Simulation summary

formula, space group, functional, anisotropic Eliashberg Tc [K]
C3Nb2Ti, P-3m1, anisotropic Eliashberg theory in PBEsol, 5.6
BeNbTe, Cmcm, anisotropic Eliashberg theory in PBEsol, 10.8